First-principles data

hexagonal BeLiBO3 (P6_3/m) was studied in DFT-r2SCAN, where its unit cell volume (12 atoms) equals 101.4 Å³.

Pb2CuUSe5 (Cmc21) was studied in r2SCAN+rVV10, where its unit cell volume equals 942.1 Å³ and its number of atoms in the cell equals 36.

Within DFT-PBEsol, orthorhombic Cd3SSeTe (Imm2) is found to have a unit cell volume of 346.7 Å³, a number of atoms in the cell of 12 and a volume per atom of 28.89 Å³.

ZrPtPd2 (P4/mmm) was studied in DFT-HSE06, where its unit cell volume (4 atoms) equals 63.83 Å³.

orthorhombic Al6InP5As2 (Imm2) was studied in PET-MAD-S 1.6 (machine-learned potential), where its unit cell volume equals 612.7 Å³ and its number of atoms in the cell equals 28.

Within GFN1-xTB (tight binding), orthorhombic B5P3As2 (Imm2) is found to have a unit cell volume of 247.7 Å³, a number of atoms in the cell of 20 and a volume per atom of 12.39 Å³.

monoclinic C12H14CaN2O8 (C2/m) was studied in r2SCAN+rVV10, where its unit cell volume equals 1396 Å³, its number of atoms in the cell equals 148 and its volume per atom equals 9.430 Å³.

Within vdW-DF3-opt1, hexagonal BiHgKF6 (P-6) is found to have a unit cell volume (Z = 1) of 126.0 Å³.